DFT-PBEsol gives Zr₃Ga [Pm-3n] a frequency of the lowest Γ-point optical mode (negative values denote imaginary frequencies) of 118.5 cm-1, a mean coefficient of linear thermal expansion at T = 300 K of 9.243 ppm/°C, an average Grüneisen parameter at 300 K of 1.493, a heat capacity at 300 K under constant pressure of 99.92 J/(mol K) and an entropy at 298.15 K of 148.20 J/(mol K).